Computed values

Task: estimate the r2SCAN+rVV10 result for La3InTe2 (Immm).
Answer: colour CIELAB (L*) 65, colour CIELAB (a*) 0.00, colour CIELAB (b*) 15 and colour CIELAB (C*) 15

Task: estimate the r2SCAN+U result for hexavanadium tridecaoxide (C2/m).
Answer: colour CIELAB (L*) 52, colour CIELAB (a*) 9, colour CIELAB (b*) -2 and colour CIELAB (C*) 9

Q: What does r2SCAN give for SrRh2SnAs (P4/nmm)?
A: The colour CIELAB (L*) is 77, the colour CIELAB (a*) is -2, the colour CIELAB (b*) is 9 and the colour CIELAB (C*) is 9.

Task: estimate the r2SCAN+rVV10 result for AuNb2S6 (C2/m).
Answer: colour CIELAB (L*) 65, colour CIELAB (a*) -1, colour CIELAB (b*) -2 and colour CIELAB (C*) 2

Q: What does r2SCAN give for CaAg2Zn9 (R-3m)?
A: The colour CIELAB (L*) is 84, the colour CIELAB (a*) is 1, the colour CIELAB (b*) is -3 and the colour CIELAB (C*) is 4.

Task: estimate the r2SCAN+rVV10 result for Dy6FeSb2 (P-62m).
Answer: colour CIELAB (L*) 70, colour CIELAB (a*) 2, colour CIELAB (b*) 5 and colour CIELAB (C*) 5

Task: estimate the r2SCAN result for Pd2RhSe4 (P-1).
Answer: colour CIELAB (L*) 78, colour CIELAB (a*) 0.00, colour CIELAB (b*) 2 and colour CIELAB (C*) 2

Task: estimate the r2SCAN result for La3Nb2N6 (I4/mmm).
Answer: colour CIELAB (L*) 62, colour CIELAB (a*) -6, colour CIELAB (b*) -1 and colour CIELAB (C*) 7

Task: estimate the r2SCAN result for Ti2Nb8Rh (C2/m).
Answer: colour CIELAB (L*) 82, colour CIELAB (a*) 2, colour CIELAB (b*) 4 and colour CIELAB (C*) 4

Task: estimate the r2SCAN result for LaTiAs2 (R-3m).
Answer: colour CIELAB (L*) 72, colour CIELAB (a*) 0.00, colour CIELAB (b*) -1 and colour CIELAB (C*) 1

Task: estimate the r2SCAN result for Zr5RuRh2 (Pbam).
Answer: colour CIELAB (L*) 80, colour CIELAB (a*) 3, colour CIELAB (b*) 4 and colour CIELAB (C*) 5

Task: estimate the r2SCAN result for Nb11W (Immm).
Answer: colour CIELAB (L*) 79, colour CIELAB (a*) 2, colour CIELAB (b*) -1 and colour CIELAB (C*) 2

Task: estimate the r2SCAN result for Cu12ZnAl3 (P4/mmm).
Answer: colour CIELAB (L*) 81, colour CIELAB (a*) 25, colour CIELAB (b*) 10 and colour CIELAB (C*) 27

Q: What does r2SCAN give for YPd7Bi2 (I4/mmm)?
A: The colour CIELAB (L*) is 81, the colour CIELAB (a*) is -2, the colour CIELAB (b*) is 4 and the colour CIELAB (C*) is 4.

Task: estimate the r2SCAN result for Ta5Ru6Cu (Immm).
Answer: colour CIELAB (L*) 78, colour CIELAB (a*) 0.00, colour CIELAB (b*) -4 and colour CIELAB (C*) 4

Task: estimate the r2SCAN result for Ca2Pd3Sb (R-3m).
Answer: colour CIELAB (L*) 80, colour CIELAB (a*) -1, colour CIELAB (b*) 7 and colour CIELAB (C*) 7

Q: What does r2SCAN give for Mo2GeB (P63/mmc)?
A: The colour CIELAB (L*) is 75, the colour CIELAB (a*) is 7, the colour CIELAB (b*) is 7 and the colour CIELAB (C*) is 9.

Q: What does r2SCAN give for La6RhAg5 (Cmmm)?
A: The colour CIELAB (L*) is 77, the colour CIELAB (a*) is -9, the colour CIELAB (b*) is 3 and the colour CIELAB (C*) is 9.

Task: estimate the r2SCAN result for La2CdIn (Fm-3m).
Answer: colour CIELAB (L*) 81, colour CIELAB (a*) -5, colour CIELAB (b*) 2 and colour CIELAB (C*) 5

Q: What does r2SCAN give for Au2Al (Pnma)?
A: The colour CIELAB (L*) is 85, the colour CIELAB (a*) is 1, the colour CIELAB (b*) is 0.00 and the colour CIELAB (C*) is 1.

Q: What does r2SCAN give for Fe2Co5Ni (I4/mmm)?
A: The colour CIELAB (L*) is 83, the colour CIELAB (a*) is -1, the colour CIELAB (b*) is 6 and the colour CIELAB (C*) is 6.

Q: What does r2SCAN give for La2Pd4AuSi3 (P-4m2)?
A: The colour CIELAB (L*) is 75, the colour CIELAB (a*) is 4, the colour CIELAB (b*) is 0.00 and the colour CIELAB (C*) is 4.

Task: estimate the r2SCAN result for BaNi2Sb2 (P21/m).
Answer: colour CIELAB (L*) 65, colour CIELAB (a*) 8, colour CIELAB (b*) 0.00 and colour CIELAB (C*) 8

Q: What does r2SCAN give for La2Mg6Ge3 (P-62m)?
A: The colour CIELAB (L*) is 81, the colour CIELAB (a*) is 4, the colour CIELAB (b*) is 4 and the colour CIELAB (C*) is 6.

Q: What does r2SCAN give for HfTi2NiRh2Al3 (Amm2)?
A: The colour CIELAB (L*) is 78, the colour CIELAB (a*) is 1, the colour CIELAB (b*) is 0.00 and the colour CIELAB (C*) is 1.

Q: What does r2SCAN give for Zr3Pd2Zn4 (Cccm)?
A: The colour CIELAB (L*) is 83, the colour CIELAB (a*) is 1, the colour CIELAB (b*) is 4 and the colour CIELAB (C*) is 4.

Task: estimate the r2SCAN result for La2PdSi (Amm2).
Answer: colour CIELAB (L*) 75, colour CIELAB (a*) 1, colour CIELAB (b*) 5 and colour CIELAB (C*) 5

Q: What does r2SCAN give for LaPd2Si2 (P4/nmm)?
A: The colour CIELAB (L*) is 74, the colour CIELAB (a*) is 3, the colour CIELAB (b*) is 3 and the colour CIELAB (C*) is 4.

Q: What does r2SCAN+rVV10 give for Ca2AuSb (Amm2)?
A: The colour CIELAB (L*) is 71, the colour CIELAB (a*) is -3, the colour CIELAB (b*) is 2 and the colour CIELAB (C*) is 4.

Task: estimate the r2SCAN result for Sc2Pd2Bi (P4/mbm).
Answer: colour CIELAB (L*) 81, colour CIELAB (a*) 0.00, colour CIELAB (b*) 3 and colour CIELAB (C*) 3

Q: What does r2SCAN give for ScHfZrAl (Pmmm)?
A: The colour CIELAB (L*) is 82, the colour CIELAB (a*) is 2, the colour CIELAB (b*) is 4 and the colour CIELAB (C*) is 5.

Q: What does r2SCAN give for Ni (Fm-3m)?
A: The colour CIELAB (L*) is 87, the colour CIELAB (a*) is -2, the colour CIELAB (b*) is -2 and the colour CIELAB (C*) is 3.